Simulation summary

AuAl3In2Se8 (space group #81); PBEsol; extinction coefficient at 193 nm 2.240
K4Te3Se (space group Pm); PBEsol; extinction coefficient at 193 nm 1.667